Simulation summary

| compound | symmetry | functional | remark | result |
|---|---|---|---|---|
| VRh | P4/mmm | MACE-MPA-0 (machine-learned potential) | - | unit cell volume (2 atoms) 27.38 Å³ |
| lanthanum niobate (LaNbO4) | P21/c | r²SCAN | - | conventional cell volume (Z = 4) 330.2 Å³; volume per atom 13.76 Å³ |
| ordered CaMg2Te1.5S1.5 | C2/m | r²SCAN | - | volume of the unit cell 585.5 Å³; number of atoms in the cell 24 |
| Ga2YSb | P4/mmm | r²SCAN | - | unit-cell volume 87.84 Å³; number of atoms in the cell 4 |
| Au | Fm-3m | PET-OMat-S (machine-learned potential) | - | unit cell volume 71.76 Å³; number of atoms in the cell 4 |
| Be3Sc2Th3O12 | Ia-3d | r²SCAN | - | volume of the unit cell 1869 Å³; number of atoms in the cell 160; volume per atom 11.68 Å³ |
| MoW2Se6 | P-6m2 | HSE06+D3 | - | unit-cell volume (Z = 1) 187.1 Å³; volume per atom 20.79 Å³ |
| ordered Ba0.5Sr0.5Hf0.5Ti0.5O3 | Pmm2 | GGA-PBE | - | volume of the conventional unit cell 137.6 Å³; number of atoms in the cell 10; volume per atom 13.76 Å³ |
| orange mercury(II) iodide | P42/nmc | r²SCAN+rVV10 | - | unit cell volume 966.0 Å³; number of formula units Z 8 |
| CrTiC2 | Fd-3m | SevenNet-0 (machine-learned potential) | - | conventional cell volume (64 atoms) 589.8 Å³ |
| tetradymite (Bi2Te2S) | R-3m | r²SCAN+rVV10 | - | unit cell volume (hexagonal axes) 478.9 Å³; number of formula units Z 3; volume per atom 31.93 Å³ |
| GaAlCo2 | Fm-3m | r²SCAN | - | unit cell volume 181.8 Å³; number of formula units Z 4 |
| WRuN | P4/nmm | MACE-MPA-0 (machine-learned potential) | - | cell volume V 69.22 Å³; number of atoms in the cell 6 |
| Li2Zn6MnFeO8(CO3)2 | P1 | r²SCAN+U | - | conventional cell volume 290.4 Å³; number of atoms in the cell 26 |
| Ag3VO4 | C2/c | B3LYP | - | unit cell volume 522.9 Å³; number of formula units Z 4 |
| full-Heusler MnCo2Sb | - | CHGNet 0.3.0 (machine-learned potential) | - | volume of the unit cell 217.1 Å³; number of formula units Z 4 |
| Rh2VSn | I4/mmm | GGA-PBE | - | unit cell volume (8 atoms) 123.2 Å³; volume per atom 15.40 Å³ |
| VTa2Ba3O9 | P-3m1 | PBE+U | - | cell volume V 212.1 Å³; number of formula units Z 1 |
| Bi5SbSe6 | P3m1 | GFN1-xTB (tight binding) | - | volume of the conventional unit cell (12 atoms) 316.9 Å³ |
| AgPtCd6 | Amm2 | GGA-PBEsol | doubtful: it relaxed to a cell whose proportions differ from the given one's by over 8% | unit-cell volume (16 atoms) 319.2 Å³ |
| barium manganese fluoride (BaMnF4) | Cmc21 | PBEsol, at 300 K with vibrations, on the crystal relaxed again in that | - | unit-cell volume 380.4 Å³; number of formula units Z 4 |
| Mn5O6 | C2 | r²SCAN+U | - | unit cell volume 250.4 Å³; number of atoms in the cell 22 |
| EuCdZnP2 | P3m1 | MACE-MPA-0 (machine-learned potential) | - | unit cell volume (Z = 1) 108.6 Å³; volume per atom 21.73 Å³ |
| Cu2Al3 | P-3m1 | AM05 | - | volume of the unit cell (Z = 1) 72.55 Å³; volume per atom 14.51 Å³ |
| Sn4Sc18N17 | P4/mmm | r²SCAN+rVV10 | - | unit cell volume 1024 Å³; number of formula units Z 2; volume per atom 13.13 Å³ |
| CuAuSb | F-43m | r²SCAN | - | conventional cell volume 233.0 Å³; number of atoms in the cell 12 |
| Ga5Y2 | C2/m | r²SCAN | - | unit-cell volume 562.2 Å³; number of formula units Z 4 |
| ordered Sn0.5Ge0.5O | P4/nmm | r²SCAN+rVV10 | - | unit cell volume 123.0 Å³; number of atoms in the cell 8; volume per atom 15.38 Å³ |
| ordered Sn0.5Ge0.5S0.5Te0.25Se0.25 | Pm | rVV10 | - | volume of the conventional unit cell 215.0 Å³; number of atoms in the cell 8; volume per atom 26.87 Å³ |
| TiAuIn | Cmcm | r²SCAN | - | unit cell volume 225.8 Å³; number of atoms in the cell 12 |
| Rb3TaSeTe3 | R3m | PET-OMat-S (machine-learned potential) | - | cell volume (hexagonal axes, 24 atoms) 1052 Å³ |
| Sr2SeH2 | I4/mmm | r²SCAN | - | unit-cell volume 202.6 Å³; number of formula units Z 2 |